Calculated properties

Task: estimate the r2SCAN meta-GGA result for BePd2 [I4/mmm, tetragonal].
Answer: unscreened plasma energy of the conduction electrons 7.17 eV, lowest principal unscreened plasma frequency 6.62 eV, lowest plasmon energy 23.24 eV, Q_LSP (−ε′/ε″) at 633 nm 0.47, percentage of solar radiation absorbed by an opaque slab 32 % and daylight transmittance of a 10 nm film 29 %

Q: What does r2SCAN meta-GGA give for La3Al2Si2 [C2/m]?
A: The reflectivity (450 nm) is 49 %, the reflectivity (550 nm) is 52 %, the reflectivity (633 nm) is 49 % and the reflectivity (650 nm) is 50 %.

Q: What does r2SCAN+rVV10 with HSE06 band edges give for Au(001) bonded to KBr(110) (rock salt structure)?
A: The electron barrier height is 2.85 eV.

Q: What does r2SCAN+rVV10 with HSE06 band edges give for F vacancy in SbSeF [P3m1] (in the growth that favours it most) (remark: The perfect crystal gains by a distortion that a defect or a carrier set off in another calculation, so it is probably unstable at 0 K, and these numbers are for the undistorted form)?
A: The ΔE_f(q = +1) with the Fermi energy at the VBM is -1.11 eV, the ΔE_f(q = 0) with the Fermi energy at the VBM is 0.09 eV and the ΔE_f(q = -1) with the Fermi energy at the VBM is 1.56 eV.

Q: What does PET-OMat-S (machine-learned potential) give for a (001)-oriented surface of nickel(II) selenide [P42/mnm, tetragonal] (thickness t = 10.7 Å)?
A: The surface formation energy is 0.66 J/m².

Q: What does r2SCAN+rVV10 shifted to the HSE06 gap give for C6H4Cl3N [P21, monoclinic]?
A: The long-wavelength refractive index is 1.85, the electronic part of the relative permittivity (ε_el) is 3.41, the refractive index at 589 nm is 1.90, the birefringence in the long-wavelength limit is 0.314, the birefringence Δn at 589 nm is 0.355 and the V_d is 21.

Q: What does HSE06 with spin–orbit coupling give for AlIn2Sb3 [I-4m2, tetragonal]?
A: The intrinsic carrier density at 600 K is 4.4e+15 per cm³ and the intrinsic carrier density at 900 K is 1.1e+17 per cm³.

Task: estimate the r2SCAN+rVV10 result for cubic ZnTe(110) covered by orthorhombic SrCaSi(100).
Answer: interfacial work of separation 1.34 J/m², shortest interfacial contact distance 2.26 Å and interfacial dipole -2.41 eV

Task: estimate the r2SCAN meta-GGA result for La6Sb4O12Te3 [Fd-3m, cubic].
Answer: principal EFG component V_zz at the La site -15.5 ×10²¹ V/m², η_Q(La) 0.84, size of the La NMR quadrupolar coupling C_Q 77.4 MHz, highest La NQR frequency 15.3 MHz, principal EFG component V_zz at the Sb site -32.3 ×10²¹ V/m² and η_Q(Sb) 0.00

Task: estimate the HSE06 hybrid DFT result for PdBaP [P21/c, monoclinic].
Answer: computed band gap 0.50 eV

Task: estimate the r2SCAN meta-GGA result for Ag2Sr3O5 [Immm, orthorhombic].
Answer: reflectivity (450 nm) 13 %, reflectivity (550 nm) 16 %, reflectivity (633 nm) 27 % and reflectivity (650 nm) 29 %

Task: estimate the r2SCAN meta-GGA result for CoLa2 [C2/m, monoclinic].
Answer: cell volume per atom 28.6 Å^3/atom

Q: What does r2SCAN meta-GGA give for Sm(HCO2)3 [R3m] (remark: 4f levels left out)?
A: The computed band gap is 4.66 eV.

Q: What does DFT (PBEsol) give for a (100)-oriented surface of Ga2TiHf2 [P4/mbm, tetragonal] (thickness t = 6.9 Å)?
A: The near-Fermi-level density of states (DOS, window half-width ≈ 0.2 eV) is 1.028 states/eV per atom, the spin polarization near the Fermi level is 7.73 % and the maximum site-projected spin moment is 0.883 Bohr magnetons.

Task: estimate the optB88-vdW result for Sn2RuIrLaCa [Pmm2, orthorhombic].
Answer: cell volume per atom 24.3 Å^3/atom

Q: What does r2SCAN meta-GGA give for ZnPbBiSb [Cc]?
A: The near-Fermi-level density of states (DOS, window half-width ≈ 0.4 eV) is 0.181 states/eV per atom and the highest Γ-point phonon frequency of the simulation cell is 197.3 cm-1.